{"compound": "ZrNbMn2", "space_group": "No. 141", "system": "alternating spin-up and spin-down (001) planes", "method": "BEEF-vdW", "remark": "doubtful: it includes the strain energy of another functional's geometry", "energy relative to the ferromagnetic start [meV per Mn atom]": 3.63}